Formula  Method  Remark  Result
non-crystalline Si0.68B0.32O0.74N0.74  r2SCAN+rVV10  a learned potential made the glass  average BEC of B 2.06 e; average BEC of N -2.09 e; average BEC of O -1.78 e; average BEC of Si 3.25 e
amorphous Zr82La18 oxynitride with 42% N  r2SCAN+rVV10  a learned potential made the glass  average BEC of La 4.37 e; average BEC of N -3.42 e; average BEC of O -2.79 e; average BEC of Zr 4.91 e
non-crystalline Si0.61Al0.39O1.18N0.42  r2SCAN+rVV10  a learned potential made the glass  average BEC of Al 2.79 e; average BEC of N -2.14 e; average BEC of O -1.83 e; average BEC of Si 3.21 e
amorphous Si70B30 oxynitride with 43% N  r2SCAN+rVV10  a learned potential made the glass  average BEC of B 2.04 e; average BEC of N -2.08 e; average BEC of O -1.78 e; average BEC of Si 3.27 e
amorphous Si63La37 oxynitride with 60% N  r2SCAN+rVV10  a learned potential made the glass  average BEC of La 4.03 e; average BEC of N -2.63 e; average BEC of O -2.27 e; average BEC of Si 3.15 e
amorphous Zr63Zn37 oxide  r2SCAN+rVV10  a learned potential made the glass  average BEC of O -2.48 e; average BEC of Zn 2.23 e; average BEC of Zr 5.11 e
non-crystalline SnO2–In2O3–SiO2–HfO2 (43.8 mol% SnO2, 18.3 mol% In2O3, 27.2 mol% SiO2, 10.7 mol% HfO2)  r2SCAN+rVV10  a learned potential made the glass  average BEC of Hf 4.73 e; average BEC of In 3.33 e; average BEC of O -2.01 e; average BEC of Si 3.40 e; average BEC of Sn 4.00 e
non-crystalline Al2O3–GeO2–ZrO2 (60 mol% Al2O3, 32 mol% GeO2, 8 mol% ZrO2)  r2SCAN+rVV10  a learned potential made the glass  average BEC of Al 2.83 e; average BEC of Ge 3.38 e; average BEC of O -1.86 e; average BEC of Zr 4.52 e
non-crystalline In2O3-SnO2-Ga2O3 (molar ratio 44.4:51.9:3.7)  r2SCAN+rVV10  a learned potential made the glass  average BEC of Ga 3.00 e; average BEC of In 3.31 e; average BEC of O -2.12 e; average BEC of Sn 4.02 e
non-crystalline SiO2–Al2O3–P2O5–MgO (73.4 mol% SiO2, 10.7 mol% Al2O3, 7.7 mol% P2O5, 8.3 mol% MgO)  r2SCAN+rVV10  a learned potential made the glass  average BEC of Al 2.70 e; average BEC of Mg 2.03 e; average BEC of O -1.60 e; average BEC of P 3.47 e; average BEC of Si 3.19 e
non-crystalline Si0.66Ca0.34O1.23N0.29  r2SCAN+rVV10  a learned potential made the glass  average BEC of Ca 2.38 e; average BEC of N -2.14 e; average BEC of O -1.82 e; average BEC of Si 3.10 e
non-crystalline Ta2O5–TiO2–ZrO2 (24.2 mol% Ta2O5, 41 mol% TiO2, 34.8 mol% ZrO2)  r2SCAN+rVV10  a learned potential made the glass  average BEC of O -2.56 e; average BEC of Ta 6.25 e; average BEC of Ti 4.99 e; average BEC of Zr 5.58 e